DFT results

Crystal, Symmetry, System, Method, Result
tetragonal LiAgO₂, P4₂/mmc, -, DFT (r2SCAN), ρ 5.25 g/cm^3
rhombohedral LaRh₃, R3̄m, -, DFT (r2SCAN), formation energy from the elements -0.55 eV atom⁻¹
Hf3AlN, Cmcm, -, DFT (PBEsol), PBEsol temperature derivative of pressure at constant volume and 300 K 3.20 MPa/K; absolute value of the mean linear thermal expansion coefficient at 300 K (PBEsol) 6.8 ppm/K
Pd2CuIn, P-6m2, on the lattice of Ag2CuIn, DFT (r2SCAN), mean distance to the closest neighbouring atom 2.820 Å; average of the 12 shortest interatomic distances from the Pd site 2.917 Å